Calculated properties

In₃Al₂N₅ (Imm2), neutral missing aluminum atom, supercell size: 30 atoms
functional: r2SCAN meta-GGA
average nearest-neighbor outward relaxation at the defect site: 0.320 Å
largest atomic shift in the host crystal: 0.370 Å

Sn4Ge4SSe7 (Pm), neutral Ge vacancy (site 3 of 3), 32-atom cell
functional: r²SCAN+rVV10
average nearest-neighbor outward relaxation at the defect site: -0.032 Å
largest atomic shift in the host crystal: 0.271 Å

SnGe₃Te₄ (R3m), neutral missing germanium atom, supercell size: 32 atoms
functional: r2SCAN meta-GGA
average nearest-neighbor outward relaxation at the defect site: 0.067 Å
largest atomic shift in the host crystal: 0.203 Å

Sc₁₀Sn₃Sb₃ (P6̄2m), neutral missing tin atom, supercell size: 32 atoms
functional: r2SCAN meta-GGA
average nearest-neighbor outward relaxation at the defect site: -0.010 Å
largest atomic shift in the host crystal: 0.096 Å